Calculations on tetratin triphosphide (R-3m, rhombohedral) with r2SCAN+rVV10 yield an atomic volume of 23 Å^3/atom.
Calculations on Ba2Ga6IrNi (R-3m, rhombohedral) with DFT-r2SCAN yield an incompressibility of 78 GPa.